DFT results

SrRh2B2N (No. 139) | HSE06 hybrid DFT | elastic tensor component C33 357.7 GPa | elastic tensor component C44 77.24 GPa | Hill-averaged Poisson ratio 0.329 | longitudinal sound velocity v_l (polycrystalline) 6.248 km/s | aggregate shear-wave velocity V_S 3.156 km/s | Debye temperature from elastic wave velocities 455.1 K
ScIn6GaN8 (No. 156) | GGA-PBEsol | elastic tensor component C33 230.2 GPa | elastic tensor component C44 48.38 GPa | Hill-averaged Poisson ratio 0.328 | longitudinal sound velocity v_l (polycrystalline) 5.782 km/s | aggregate shear-wave velocity V_S 2.925 km/s | Debye temperature from elastic wave velocities 397.7 K
NiInBi (No. 186) | HSE06 hybrid DFT | elastic tensor component C33 103.6 GPa | elastic tensor component C44 28.06 GPa | Hill-averaged Poisson ratio 0.338 | longitudinal sound velocity v_l (polycrystalline) 3.258 km/s | aggregate shear-wave velocity V_S 1.611 km/s | Debye temperature from elastic wave velocities 192.2 K
orthorhombic CuFe2S3 | PBE+D3 (remark: D3 may have made this false) | elastic tensor component C33 95.5 GPa | elastic tensor component C44 24.0 GPa | elastic tensor component C66 13.5 GPa
Ti3AlC2 (P63/mmc) | PBE0 | elastic tensor component C33 342 GPa | elastic tensor component C44 139 GPa | elastic tensor component C66 166 GPa
SrIn2As2 (No. 194) | LAK | elastic tensor component C33 86.4 GPa | elastic tensor component C44 33.4 GPa | elastic tensor component C66 35.6 GPa
Cu12Sb4S13 tetrahedrite | BEEF-vdW | elastic tensor component C33 66.0 GPa | elastic tensor component C44 12.8 GPa | elastic tensor component C66 12.8 GPa
MgCuP (P4/nmm) | BEEF-vdW | elastic tensor component C33 154.3 GPa | elastic tensor component C44 56.50 GPa | Hill-averaged Poisson ratio 0.284 | longitudinal sound velocity v_l (polycrystalline) 5.902 km/s | aggregate shear-wave velocity V_S 3.239 km/s | Debye temperature from elastic wave velocities 432.4 K